Sr5Si2P6 (space group Pbam) / r²SCAN+rVV10 / average electron effective mass: 0.31 m0
magnesium hexafluorosilicate (space group Fm-3m) / r2SCAN meta-GGA / average electron effective mass: 0.59 m0